Simulation summary

Task: estimate the r2SCAN result for K$_{2}$LaNpO$_{6}$ [Fm$\bar{3}$m].
Answer: electrons per atom (filled shells, K 3p) 6.0, band centre from the valence band top (filled shells, K 3p) -12.11 eV, electrons per atom (filled shells, La 5d) 1.1, band centre from the valence band top (filled shells, La 5d) -2.28 eV, electrons per atom (filled shells, La 4f) 0.3 and band centre from the valence band top (filled shells, La 4f) -1.30 eV

Task: estimate the r2SCAN result for SrIrGa3Al [Pmma].
Answer: electrons per atom (filled shells, Ir 5d) 8.2, band centre from the Fermi level (filled shells, Ir 5d) -3.28 eV, electrons per atom (filled shells, Ga 4s) 1.2, band centre from the Fermi level (filled shells, Ga 4s) -6.15 eV, electrons per atom (filled shells, Ga 4p) 2.3 and band centre from the Fermi level (filled shells, Ga 4p) -2.93 eV